Computed values

Task: estimate the DFT (PBE) result for CuTiSe2 [P-3m1].
Answer: density 6.24 g/cm³, energy above competing phases 147 meV/atom, cohesive energy 4.21 eV/atom and states at Fermi level 0.64 per eV per atom

Task: estimate the DFT (PBE) result for Li2BeSiO4 [Pc].
Answer: net magnetic moment 0.00 μB/atom

Task: estimate the DFT (PBEsol) result for silver subfluoride (Ag2F) [P-3m1] (+2% uniaxial strain along [1-100]).
Answer: lowest optical phonon at the zone centre (negative if imaginary) 80.12 cm⁻¹, electron-phonon coupling constant λ 0.285 and electrons' mean free path at 300 K 15.78 nm

Task: estimate the r²SCAN+U result for Na2CrTcO6 [P2_1/c].
Answer: density 4.61 g/cm³, energy above competing phases 110 meV/atom and states at Fermi level 0.04 per eV per atom